DFT (LDA) run on trigonal Be1 Hg1 Te3 Zn1 in P3m1 finished: electron effective mass m* = 0.05 m_0
r2SCAN+rVV10 run on PtF5 in P21/c finished: ΔEf = -1.33 eV/atom
r2SCAN+rVV10 with HSE06 band edges run on trigonal Br6 Ca1 Li1 Y1 in P-31c, Zr_Y center finished: no-phonon line energy for hole trapping by the defect in charge state 0 = 3.03 eV, lattice relaxation energy for hole capture by the 0 charge state = 0.66 eV, mean phonon energy ħω for hole capture at q = 0 = 26 meV, lower limit of the Huang-Rhys parameter for hole capture at q = 0 = 25.6, classical barrier ΔEb for non-radiative hole capture in the 0 charge state = 2.14 eV, emission peak energy for radiative hole capture in charge state 0 = 2.38 eV
Stillinger-Weber (force field) run on tetragonal Hg4 S5 Zn1 in I-4m2 finished: frequency of the lowest Γ-point optical mode (negative values denote imaginary frequencies) = 35.24 cm⁻¹
r2SCAN+U run on tetragonal Ag1 F6 K1 Ni2 in P4/mmm finished: effective mass of conduction electrons within the a–b plane = 0.58 m_0, c-axis electron effective mass = 0.88 m_0
r2SCAN+rVV10 run on MoSe2(0001) covered by NaInSe2(10-14) finished: work per unit area to separate the interface into two free surfaces = 0.312 J/m^2, minimum atom–atom distance between film and substrate = 3.51 Å, dipole potential step across the interface = -0.0320 eV
hybrid DFT (HSE06) run on orthorhombic F8 Li1 Lu2 Na1 in Cmcm finished: calculated direct band gap = 9.54 eV, calculated band gap including spin-orbit coupling = 9.48 eV, calculated SOC-corrected minimum direct gap = 9.48 eV
hybrid DFT (HSE06) run on Fr4Ag3F10 in I4/mmm finished: maximum magnitude of the atomic-sphere moment μ(Ag) = 0.65 μB, maximum magnitude of the atomic-sphere moment μ(F) = 0.13 μB
HSE06+SOC run on CsCl-type IrAl, mobile holes (h⁺) finished: Seebeck coefficient α for a doping density of 1e+18/cm³ at room temperature = -3 uV/K, Seebeck coefficient α for a doping density of 1e+19/cm³ at room temperature = -3 uV/K, Seebeck coefficient α for a doping density of 1e+20/cm³ at room temperature = -3 uV/K, Seebeck coefficient α for a doping density of 1e+21/cm³ at room temperature = -3 uV/K
HSE06+SOC run on Cd5TeS4 in R3m finished: intrinsic a-axis conductivity normalised by the relaxation time τ at room temperature = 0.0031 ×10¹⁸ per Ω m s, intrinsic a-axis conductivity normalised by the relaxation time τ at 600 K = 0.14 ×10¹⁸ per Ω m s, intrinsic a-axis conductivity normalised by the relaxation time τ at 900 K = 0.61 ×10¹⁸ per Ω m s, intrinsic c-axis conductivity per unit relaxation time (σc/τ) at room temperature = 0.0017 ×10¹⁸ per Ω m s, intrinsic c-axis conductivity per unit relaxation time (σc/τ) at T = 600 K = 0.084 ×10¹⁸ per Ω m s, intrinsic c-axis conductivity per unit relaxation time (σc/τ) at T = 900 K = 0.37 ×10¹⁸ per Ω m s
DFT (r2SCAN) run on rhombohedral Ga3 Mg1 Sc4 in R-3m finished: lightness in the CIE L*a*b* color space = 81, redness (a*) = 1, CIELAB yellow-blue coordinate b* = -1, C* = 1
r2SCAN+rVV10 run on Pm-3m BaNbO3(100) on C2/m TiO(20-1) finished: work per unit area to separate the interface into two free surfaces = 3.40 J/m^2, minimum atom–atom distance between film and substrate = 2.03 Å, work function of BaNbO3 minus that of TiO = -0.260 eV